We ran r2SCAN+rVV10 on glassy GeO₂-Bi₂O₃-SiO₂ (molar ratio 72.3:20.5:7.2) (remark: a learned potential made the glass; this method failed its lab check; its conductivities tend to be low) and found that its harmonic (Allen-Feldman) thermal conductivity at 600 K is 0.558 W/m·K.